Simulation summary

With isotropic Eliashberg theory in r²SCAN, we obtain for Sc₄O₃N (R3̄m) a superconducting temperature by isotropic Eliashberg theory of 7.9 K.
Calculations on Y3NiZn3Ge2 (P-62m) with isotropic Eliashberg theory in PBEsol yield a superconducting temperature by isotropic Eliashberg theory of 0.0 K.